First-principles data

amorphous B2Ba2O5 on 4H-SiC by DFT-r2SCAN (remark: a learned potential made the glass) -> ρ (insulator) 4.047 g cm⁻³, insulator ε_∞ 2.710
UGdRa2O6 [No. 225] by r²SCAN+U -> E_above_hull 0.0 meV/atom, crystal density 8.96 g cm⁻³
AlCoSm3S7 [No. 173] by DFT-r2SCAN -> maximum sphere-projected spin moment m_s without 4f moments 2.44 μB, ΔE (lowest non-altermagnetic order minus lowest altermagnetic order) -18 meV per magnetic atom
Pb2BO3F [No. 176], temperature: 300 K by DFT-r2SCAN -> cubic anharmonic force as a percentage of the harmonic force at classical thermal displacements 16
Pd7Se4(100)/MgS(100) interface by r²SCAN+rVV10 -> shortest interatomic distance across the interface 2.39 Å
FeRaTeO6 [No. 149], neutral point defect V_O, supercell of 27 atoms by DFT-HSE06 -> calculated max. energy gap near E_F 1.474 eV, calculated HOMO-LUMO energy gap ΔE_HL 1.474 eV, net spin magnetic moment per cell 8 μB, highest spin magnetic moment among all atomic sites 3.387 μB
CuBSeS [Cc] by DFT-r2SCAN (remark: signs depend on the cell's orientation) -> Pockels tensor component r21 0.13 pm/V, Pockels tensor component r31 0.09 pm/V, Pockels tensor component r53 0.09 pm/V, Pockels tensor component r33 0.07 pm/V
AuCaBi [F-43m] by PBEsol+SOC -> lowest optical phonon frequency at Γ (imaginary shown as negative) 93.73 1/cm
Ga4MgO7 [No. 15] by DFT-r2SCAN -> electron effective mass perpendicular to the ab plane 0.33 m0, effective electron mass in the b direction 0.34 m0, electron effective mass along the a axis 0.34 m0
Sn2Rh4Sr [No. 136] by DFT-r2SCAN -> real part of the relative permittivity at 633 nm -1.1, imaginary part of the dielectric function at 633 nm 23
UHTeI [No. 160] by r²SCAN+rVV10 -> d_NN(U–H) 2.30 Å, d_NN(U–Te) 3.06 Å, d_NN(H–I) 3.11 Å
AlScLa2O6 [No. 148] by EV93 -> calculated min. direct gap 4.308 eV